Calculated properties

Within LAK, Cd2N2Sr (P-3m1, #164) is found to have an average volume per atom of 17.4 Å3/atom.